Simulation summary

## YFe2Al [Pmma]
r²SCAN results
remark: metallic, and in good metals electrons carry most of the heat
K/G: 1.64
longitudinal sound velocity v_L: 5.48 km/s
transverse sound velocity: 3.18 km/s
average acoustic velocity: 3.53 km/s
Debye temperature (Θ_D): 406 K
minimal lattice thermal conductivity (k_min): 0.98 W m-1 K-1

## CuVO(SeO3)2 [P21/c]
r2SCAN+rVV10 results
valence-band density-of-states effective mass: 19 mₑ
VB effective density of states at 300 K: 2.1e+21 cm^-3
ΔE to next VB (same spin): 0.00 eV

## K2RuCl6 [C2/m, monoclinic]
r2SCAN+rVV10 results
electron effective mass m*: 21.00 mₑ

## LiSrAs [Pnma, orthorhombic]
r²SCAN results
K/G: 1.43
longitudinal sound velocity v_L: 4.47 km/s
transverse sound velocity: 2.69 km/s
average acoustic velocity: 2.97 km/s
Debye temperature (Θ_D): 310 K
minimal lattice thermal conductivity (k_min): 0.67 W m-1 K-1

## SrGa2Si2O8 [C2/c], Li on Sr's site, in the growth that favours it most
r2SCAN with HSE06 band edges results
remark: further charges may be stable
energy of formation for net charge 0 with the electron chemical potential at the VBM: 2.48 eV
energy of formation for net charge -1 with the electron chemical potential at the VBM: 4.31 eV

## CdBe2SeS2 [Cc, monoclinic]
PET-OMAD-S (machine-learned potential) results
Hill-averaged shear modulus G_H: 38.51 GPa
Hill-averaged Young's modulus: 98.44 GPa
highest Γ-point phonon frequency of the simulation cell: 546.1 1/cm
formation energy referenced to the Cc phases of CdBe2S3 and CdBe2Se3: 15.01 meV per atom
ν_VRH: 0.278
polycrystalline P-wave velocity: 5.450 km/s

## Cd4OS3 [Pmn21, orthorhombic]
r²SCAN results
pressure coefficient of the highest-frequency mode: 9.4 cm-1/GPa
mode gamma of the highest-energy phonon: 1.61
γ_min for phonon modes with ω ≥ 50 cm-1: -2.1
K: 70 GPa

## WNbMoAl [P4mm, tetragonal]
r²SCAN results
density of states N(E) averaged over approximately E_F ± 0.2 eV: 0.762 states/eV per atom
Drude ħω_p (rms average over x, y and z): 4.172 eV
ω_p (basal plane): 4.094 eV
intraband plasma energy for polarisation parallel to the c axis: 4.325 eV
direction-averaged ρλ: 12.39 10⁻¹⁶ Ω m²
basal-plane ρλ: 12.60 10⁻¹⁶ Ω m²

## stannite-type Cu2MgSnS4, substitutional Sb impurity at the Sn site, in the growth environment that most promotes this defect
r2SCAN with HSE06 band edges results
energy of formation for net charge +1 with the electron chemical potential at the VBM: 0.32 eV
energy of formation for net charge 0 with the electron chemical potential at the VBM: 1.10 eV
energy of formation for net charge -1 with the electron chemical potential at the VBM: 2.42 eV

## SrInPuO6 [P-31c, trigonal]
r²SCAN results
mean atomic volume: 15.6 Å3/atom

## VC10N2H8F3 [I222, orthorhombic]
r2SCAN+rVV10 shifted to the HSE06 gap results
refractive index n_a at 589 nm: 1.56
real part of the refractive index for E ∥ b at 589 nm: 1.83
refractive index along the c axis at 589 nm: 2.19

## Sm3AuO6 [P-1], electrons
r2SCAN + spin-orbit coupling results
S at carrier concentration 1e+18 cm⁻³ and T = 600 K: -699 μV/K
S at carrier concentration 1e+19 cm⁻³ and T = 600 K: -500 μV/K
S at carrier concentration 1e+20 cm⁻³ and T = 600 K: -303 μV/K
S at carrier concentration 1e+21 cm⁻³ and T = 600 K: -111 μV/K

## ZnSnAsP [I212121, orthorhombic]
G0W0 with spin-orbit coupling results
theoretical band-gap energy: 1.15 eV

## HgZnSe2 [Pna21], holes
HSE06 + spin-orbit coupling results
S at carrier concentration 1e+18 cm⁻³ and T = 600 K: 583 μV/K
S at carrier concentration 1e+19 cm⁻³ and T = 600 K: 387 μV/K
S at carrier concentration 1e+20 cm⁻³ and T = 600 K: 203 μV/K
S at carrier concentration 1e+21 cm⁻³ and T = 600 K: 74 μV/K

## AgNbTeO6 [P-31c, trigonal]
r²SCAN results
m_e* (∥ ab): 0.52 mₑ
conduction-band effective mass along c: 6.1 mₑ

## LaPdSn2 [Cmcm, orthorhombic]
HISS results
density of states N(E) averaged over approximately E_F ± 0.2 eV: 0.348 states/eV per atom

## SrZrSe3 [Pnma, orthorhombic]
r2SCAN+rVV10 results
Sr a-axis RMS displacement at 298 K: 0.132 Å
rms displacement of Sr along the b axis at 298 K: 0.091 Å
square root of the c-axis mean-square displacement (MSD) of Sr at 298 K: 0.110 Å
Zr a-axis RMS displacement at 298 K: 0.100 Å
rms displacement of Zr along the b axis at 298 K: 0.089 Å
square root of the c-axis mean-square displacement (MSD) of Zr at 298 K: 0.093 Å

## Zn2OS [I-42d, tetragonal]
r²SCAN results
ε_s: 9.6

## Sc2CoPd [Fm-3m, cubic]
r²SCAN results
L* (CIELAB colour): 74
a* (CIELAB colour): 4
colour coordinate b*: 6
metric chroma C*_ab: 8

## Na3BS3 [C2/c, monoclinic], valence-band holes
HSE06 + spin-orbit coupling results
maximum power factor per unit relaxation time (PF/τ) at 300 K: 22 ×10¹⁰ W/(m K² s)
maximum power factor per unit relaxation time (PF/τ) at 600 K: 37 ×10¹⁰ W/(m K² s)
maximum power factor per unit relaxation time (PF/τ) at 900 K: 39 ×10¹⁰ W/(m K² s)

## Rb2TlMo3F12 [C2/m, monoclinic]
r2SCAN+U results
E_form: -2.77 eV/atom

## Fe3CoPdNi [P3m1, trigonal]
MS-PBEl results
net magnetization: 1.82 μ_B/atom

## Pt5Ag [P4/mmm, tetragonal]
r²SCAN results
real part of the dielectric function at 633 nm: -21
imaginary part of the dielectric constant at a wavelength of 633 nm: 22

## VPt3 [Pm-3m]
r²SCAN results
volume-specific absorption cross-section σ_abs/V of a small sphere in H₂O (400–700 nm): 7.6 μm²/μm³
volume-specific absorption cross-section σ_abs/V of a small sphere in H₂O (700–1350 nm): 3.5 μm²/μm³

## Ta2O5-Bi2O3 glass (molar ratio 71:29)
r2SCAN+rVV10 results
remark: a learned potential made the glass
harmonic c_V at 500 K: 0.318 kJ/(kg K)
harmonic c_V at 600 K: 0.328 kJ/(kg K)

## Ag2ZnPbS2Te2 [Fmm2, orthorhombic]
r²SCAN results
lowest optical-branch frequency at the BZ center (negative for an imaginary mode): 33.52 1/cm

## amorphous Si45Y29Al21Ti5 oxynitride with 30% N
HSE results
remark: a learned potential made the glass
theoretical E_gap (incl. tail states): 3.945 eV

## SbGa3N2P2 [P3m1]
MACE-MPA-0 (machine-learned potential) results
second-order elastic constant C44: 8.44 GPa
ν_VRH: 0.391
polycrystalline P-wave velocity: 4.280 km/s
transverse acoustic velocity v_T in polycrystalline form: 1.810 km/s
Debye temperature from elastic constants: 238.6 K

## CoPt2Te6 [C2/m, monoclinic]
r2SCAN+rVV10 results
monolayer thickness t (top to bottom atomic plane): 2.93 Å
interlayer d-spacing of the bulk: 5.93 Å
d_min (interlayer, atom to atom): 3.81 Å

## Ba3SnSe4Cl2 [Cmc21, orthorhombic]
r²SCAN results
mean atomic volume: 35.5 Å3/atom

## HfTi2PtN [P4/mmm, tetragonal]
r²SCAN results
L* (CIELAB colour): 75
a* (CIELAB colour): -1
colour coordinate b*: 1
metric chroma C*_ab: 1

## Eu6UO12 [R-3, rhombohedral]
r²SCAN results
mean net atomic charge of Eu from Bader analysis: 2.06 e
mean net atomic charge of U from Bader analysis: 2.95 e
mean net atomic charge of O from Bader analysis: -1.28 e